According to r2SCAN with HSE06 band edges, Al₃Ta deposited on SiO₂ (remark: a learned potential made the glass; doubtful) has a p-type Schottky barrier height of 5.34 eV.
According to r2SCAN with HSE06 band edges, largely disordered La deposited on HfO₂ (remark: a learned potential made the glass; doubtful) has a p-type Schottky barrier height of 4.545 eV.